Simulation summary

* GdCuPb intermetallic (space group P6<sub>3</sub>/mmc): r2SCAN quadrupole coupling size (Cu) 16.8 MHz, highest NQR line (Cu) 8.38 MHz, field gradient Vzz (Pb) 7.29 ×10²¹ V/m², field gradient's asymmetry (Pb) 0.06
* C<sub>12</sub>H<sub>18</sub>Cl<sub>3</sub>NO<sub>2</sub>Si<sub>2</sub>Ti (space group P-1): r2SCAN+rVV10 quadrupole coupling size (Ti) 33.8 MHz, highest NQR line (Ti) 6.59 MHz
* ZrNiCd intermetallic (space group Cmcm): r2SCAN quadrupole coupling size (Ni) 25.9 MHz, highest NQR line (Ni) 13.0 MHz, field gradient Vzz (Cd) -10.2 ×10²¹ V/m², field gradient's asymmetry (Cd) 0.43
* SrZn (space group Cmcm): r2SCAN quadrupole coupling size (Zn) 13.0 MHz, highest NQR line (Zn) 3.79 MHz
* SrNiZn<sub>2</sub>Ga intermetallic (space group P4/mmm): r2SCAN quadrupole coupling size (Ni) 3.37 MHz, highest NQR line (Ni) 1.68 MHz, field gradient Vzz (Zn) -10.9 ×10²¹ V/m², field gradient's asymmetry (Zn) 0.02, quadrupole coupling size (Zn) 32.2 MHz, highest NQR line (Zn) 9.66 MHz
* calcium manganese carbide CaMn<sub>2</sub>C<sub>2</sub> (space group Fddd): r2SCAN quadrupole coupling size (Mn) 35.3 MHz, highest NQR line (Mn) 10.3 MHz, field gradient Vzz (C) 1.51 ×10²¹ V/m², field gradient's asymmetry (C) 0.91
* magnesium cobalt manganese oxide MgCo<sub>5</sub>MnO<sub>12</sub> (space group P1): r2SCAN+U+rVV10 quadrupole coupling size (Mn) 22.5 MHz, highest NQR line (Mn) 6.49 MHz
* CoCuGa<sub>2</sub> intermetallic (space group P4/mmm): r2SCAN quadrupole coupling size (Cu) 12.4 MHz, highest NQR line (Cu) 6.20 MHz, field gradient Vzz (Ga) 0.53 ×10²¹ V/m², field gradient's asymmetry (Ga) 0.00, quadrupole coupling size (Ga) 2.19 MHz, highest NQR line (Ga) 1.09 MHz